{"compound": "Ni2Au3Zn2Ga intermetallic", "space_group": "P4/mmm", "method": "r2SCAN meta-GGA", "unit-cell volume (Z = 1) [Å³]": 113.2, "volume per atom [Å³]": 14.15}
{"compound": "Hg3S2O7", "space_group": "C2", "method": "r2SCAN+D4", "unit-cell volume (Z = 2) [Å³]": 432.7}